First-principles data

At the HSE06 level, MnInBrCl2 (P21/m) shows a maximum absolute local magnetic moment on Mn (atomic-sphere integration) of 4.37 μB.